Compound	Symmetry	System	Theory	Remark	Result
SrCF	C2/m	electrons	HSE06+SOC	-	highest power factor normalised by the relaxation time at 300 K 10 ×10¹⁰ W/(m K² s); highest power factor normalised by the relaxation time at 600 K 31 ×10¹⁰ W/(m K² s); highest power factor normalised by the relaxation time at 900 K 55 ×10¹⁰ W/(m K² s)
CsAgCl3	I4/mmm	holes	HSE06+SOC	-	highest power factor normalised by the relaxation time at 300 K 0.034 ×10¹⁰ W/(m K² s); highest power factor normalised by the relaxation time at 600 K 0.52 ×10¹⁰ W/(m K² s); highest power factor normalised by the relaxation time at 900 K 1.6 ×10¹⁰ W/(m K² s)
CuCdAlTe$_3$	#8	holes	r2SCAN+SOC	The undoped crystal's own electrons and holes change the coefficient by 10 μV/K or more up to 10¹⁸ per cm³ at 900 K, and the second set's often at heavier doping and lower temperature too. Those values hang on the gap, and on giving electrons and holes the same relaxation time. r2SCAN usually makes a gap too narrow. HSE06 gives these bands a gap of 1.36 eV	maximum PF/τ at 300 K with a Seebeck coefficient of at least 100 μV/K in magnitude 6.6 ×10¹⁰ W/(m K² s)
Ge$_8$Se$_7$S	#2	holes	HSE06+SOC	-	highest power factor normalised by the relaxation time at 300 K 9.1 ×10¹⁰ W/(m K² s); highest power factor normalised by the relaxation time at 600 K 22 ×10¹⁰ W/(m K² s); highest power factor normalised by the relaxation time at 900 K 35 ×10¹⁰ W/(m K² s)
Sr2NbN3	C2/c	electrons	HSE06+SOC	-	highest power factor normalised by the relaxation time at 300 K 19 ×10¹⁰ W/(m K² s); highest power factor normalised by the relaxation time at 600 K 27 ×10¹⁰ W/(m K² s); highest power factor normalised by the relaxation time at 900 K 34 ×10¹⁰ W/(m K² s)
Ga$_4$TiO$_8$	#12	holes	r2SCAN+SOC	The holes are so heavy that they may hop rather than move in bands, which the calculation assumes	highest power factor normalised by the relaxation time at 300 K 8.7 ×10¹⁰ W/(m K² s); highest power factor normalised by the relaxation time at 600 K 20 ×10¹⁰ W/(m K² s); highest power factor normalised by the relaxation time at 900 K 29 ×10¹⁰ W/(m K² s)
RbAu$_3$Se$_2$	#164	holes	r2SCAN+SOC	-	highest power factor normalised by the relaxation time at 300 K 6.0 ×10¹⁰ W/(m K² s); highest power factor normalised by the relaxation time at 600 K 19 ×10¹⁰ W/(m K² s); highest power factor normalised by the relaxation time at 900 K 35 ×10¹⁰ W/(m K² s)
ScF$_3$ (scandium trifluoride)	#191	holes	r2SCAN+SOC	-	highest power factor normalised by the relaxation time at 300 K 21 ×10¹⁰ W/(m K² s); highest power factor normalised by the relaxation time at 600 K 32 ×10¹⁰ W/(m K² s); highest power factor normalised by the relaxation time at 900 K 37 ×10¹⁰ W/(m K² s)
MgCd$_4$O$_5$	#87	electrons	HSE06+SOC	-	highest power factor normalised by the relaxation time at 300 K 1.8 ×10¹⁰ W/(m K² s); highest power factor normalised by the relaxation time at 600 K 5.1 ×10¹⁰ W/(m K² s); highest power factor normalised by the relaxation time at 900 K 9.2 ×10¹⁰ W/(m K² s)
SrCaZnSb$_2$	#36	holes	HSE06+SOC	-	maximum PF/τ at 300 K with a Seebeck coefficient of at least 100 μV/K in magnitude 2.4 ×10¹⁰ W/(m K² s); maximum PF/τ at 600 K with a Seebeck coefficient of at least 100 μV/K in magnitude 9.1 ×10¹⁰ W/(m K² s)
InAlSnF$_6$	#8	electrons	r2SCAN+SOC	-	highest power factor normalised by the relaxation time at 300 K 9.2 ×10¹⁰ W/(m K² s); highest power factor normalised by the relaxation time at 600 K 28 ×10¹⁰ W/(m K² s); highest power factor normalised by the relaxation time at 900 K 44 ×10¹⁰ W/(m K² s)
BaCaO2	Pnma	holes	HSE06+SOC	-	highest power factor normalised by the relaxation time at 300 K 8.1 ×10¹⁰ W/(m K² s); highest power factor normalised by the relaxation time at 600 K 19 ×10¹⁰ W/(m K² s); highest power factor normalised by the relaxation time at 900 K 26 ×10¹⁰ W/(m K² s)
clinopyroxene ZnSiO3	C2/c	electrons	r2SCAN+SOC	-	highest power factor normalised by the relaxation time at 300 K 2.7 ×10¹⁰ W/(m K² s); highest power factor normalised by the relaxation time at 600 K 7.6 ×10¹⁰ W/(m K² s); highest power factor normalised by the relaxation time at 900 K 14 ×10¹⁰ W/(m K² s)
Ba(OH)$_2$·3H$_2$O	#62	holes	HSE06+SOC	The holes are so heavy that they may hop rather than move in bands, which the calculation assumes	highest power factor normalised by the relaxation time at 300 K 7.6 ×10¹⁰ W/(m K² s); highest power factor normalised by the relaxation time at 600 K 8.8 ×10¹⁰ W/(m K² s); highest power factor normalised by the relaxation time at 900 K 8.2 ×10¹⁰ W/(m K² s)
YNiSb	#216	holes	r2SCAN+SOC	The undoped crystal's own electrons and holes change the coefficient by 10 μV/K or more up to 10¹⁹ per cm³ at 600 K and up to 10²⁰ at 900 K, and the second set's often at heavier doping and lower temperature too. Those values hang on the gap, and on giving electrons and holes the same relaxation time. HSE06 gives these bands a gap of 0.39 eV	highest power factor normalised by the relaxation time at 300 K 8.1 ×10¹⁰ W/(m K² s); highest power factor normalised by the relaxation time at 600 K 26 ×10¹⁰ W/(m K² s); highest power factor normalised by the relaxation time at 900 K 46 ×10¹⁰ W/(m K² s)
HgGa4P4Se	R3m	holes	HSE06+SOC	-	highest power factor normalised by the relaxation time at 300 K 2.8 ×10¹⁰ W/(m K² s); highest power factor normalised by the relaxation time at 600 K 8.7 ×10¹⁰ W/(m K² s); highest power factor normalised by the relaxation time at 900 K 16 ×10¹⁰ W/(m K² s)
PdTeI$_2$	#2	holes	HSE06+SOC	-	highest power factor normalised by the relaxation time at 600 K 25 ×10¹⁰ W/(m K² s); highest power factor normalised by the relaxation time at 900 K 39 ×10¹⁰ W/(m K² s)
Mg$_6$Ge$_2$Si	#71	electrons	r2SCAN+SOC	The undoped crystal's own electrons and holes change the coefficient by 10 μV/K or more up to 10¹⁹ per cm³ at 600 K and up to 10¹⁹ at 900 K, and the second set's often at heavier doping and lower temperature too. Those values hang on the gap, and on giving electrons and holes the same relaxation time. r2SCAN usually makes a gap too narrow. HSE06 gives these bands a gap of 0.47 eV	maximum PF/τ at 300 K with a Seebeck coefficient of at least 100 μV/K in magnitude 7.0 ×10¹⁰ W/(m K² s); maximum PF/τ at 600 K with a Seebeck coefficient of at least 100 μV/K in magnitude 26 ×10¹⁰ W/(m K² s); maximum PF/τ at 900 K with a Seebeck coefficient of at least 100 μV/K in magnitude 65 ×10¹⁰ W/(m K² s)
SrGa$_2$Se$_4$ (strontium selenogallate)	#66	electrons	HSE06+SOC	-	highest power factor normalised by the relaxation time at 300 K 4.4 ×10¹⁰ W/(m K² s); highest power factor normalised by the relaxation time at 600 K 14 ×10¹⁰ W/(m K² s); highest power factor normalised by the relaxation time at 900 K 24 ×10¹⁰ W/(m K² s)
Ba$_4$SrAu$_2$O$_8$	#139	holes	HSE06+SOC	-	maximum PF/τ at 300 K with a Seebeck coefficient of at least 100 μV/K in magnitude 10 ×10¹⁰ W/(m K² s)
MgHf$_2$O$_5$	#63	holes	HSE06+SOC	-	highest power factor normalised by the relaxation time at 300 K 14 ×10¹⁰ W/(m K² s); highest power factor normalised by the relaxation time at 600 K 29 ×10¹⁰ W/(m K² s); highest power factor normalised by the relaxation time at 900 K 38 ×10¹⁰ W/(m K² s)
LaYO3	Ibca	electrons	HSE06+SOC	-	highest power factor normalised by the relaxation time at 300 K 3.1 ×10¹⁰ W/(m K² s); highest power factor normalised by the relaxation time at 600 K 8.0 ×10¹⁰ W/(m K² s); highest power factor normalised by the relaxation time at 900 K 12 ×10¹⁰ W/(m K² s)
Hg$_3$AsS$_4$Cl	#186	holes	r2SCAN+SOC	-	highest power factor normalised by the relaxation time at 600 K 20 ×10¹⁰ W/(m K² s); highest power factor normalised by the relaxation time at 900 K 25 ×10¹⁰ W/(m K² s)
CaGaSbO5	C2/c	holes	r2SCAN+SOC	-	highest power factor normalised by the relaxation time at 300 K 12 ×10¹⁰ W/(m K² s); highest power factor normalised by the relaxation time at 600 K 21 ×10¹⁰ W/(m K² s); highest power factor normalised by the relaxation time at 900 K 24 ×10¹⁰ W/(m K² s)